DFT results

crystal, symmetry, method, formation enthalpy [eV atom⁻¹]
FeSeI, No. 24, r2SCAN, -0.28